First-principles data

1. tungsten(IV) oxide (No. 141): r2SCAN+rVV10 (remark: doubtful: it includes the strain energy of another functional's geometry) energy relative to the R3m phase 164.3 meV atom⁻¹
2. 2H-NbS2 (P63/mmc): RPA@r2SCAN (remark: doubtful: a label or description may not fit the structure that was computed) energy relative to the R3m phase -11.82 meV atom⁻¹
3. SrBi2S4 (R-3m): rev-vdW-DF2 energy relative to the R3m phase -171.1 meV atom⁻¹